| formula | space group | system | functional | result | expt. |
|---|---|---|---|---|---|
| orthorhombic BrCa$_{3}$Cl$_{5}$ | Amm2, No. 38 | - | r2SCAN meta-GGA | static ε$_{r}$ 10.5 | - |
| tetragonal La$_{2}$Pd$_{9}$Sc | P4/mmm, No. 123 | - | r2SCAN meta-GGA | Fermi-level density of states 0.25 per eV per atom | - |
| monoclinic As$_{2}$Ba$_{2}$NRu$_{2}$ | C2/m, No. 12 | - | r2SCAN meta-GGA | maximum phonon energy 90 meV | - |
| orthorhombic CaIn$_{4}$Rh | Pmma, No. 51 | - | r2SCAN meta-GGA | volume-normalized absorption cross section of a small nanosphere in water (400–700 nm) 13 μm²/μm³; volume-normalized absorption cross section of a small nanosphere in water (700–1350 nm) 3.1 μm²/μm³ | - |
| Al2SiO5 | Pnnm | - | HSE06 hybrid DFT | theoretical band-gap energy 6.83 eV | band gap = 9.2 eV (andalusite, 300 K, normal-incidence specular reflectance) |
| trigonal Pb$_{5}$S$_{3}$SnTe$_{3}$ | P3m1, No. 156 | -1.2% strain applied along the [0001] axis | HSE06 hybrid DFT | V/N 29.8 Å³/atom | - |
| orthorhombic Au$_{3}$Ca$_{2}$Sn | Pmm2, No. 25 | - | r2SCAN meta-GGA | Ca 3d partial density of states at the Fermi level per eV per Ca atom 0.31; Au 5d partial density of states at the Fermi level per eV per Au atom 0.052; Sn 5s partial density of states at the Fermi level per eV per Sn atom 0.050; Sn 5p partial density of states at the Fermi level per eV per Sn atom 0.56 | - |
| orthorhombic MoO$_{6}$W | Amm2, No. 38 | - | r2SCAN meta-GGA | mean net atomic charge of W from Bader analysis 3.17 e; mean net atomic charge of Mo from Bader analysis 2.90 e; mean net atomic charge of O from Bader analysis -1.01 e | - |